DFT results

| Crystal | Symmetry | Case | Method | Long-wave refractive index by independent particles | Long-wave birefringence by independent particles |
|---|---|---|---|---|---|
| TiZnSb2 | I-42d | gap: own, wavelength: 589, thickness: 500 | r2SCAN with independent particles and r2SCANh's gap, at long wavelengths | 3.97 | 0.070 |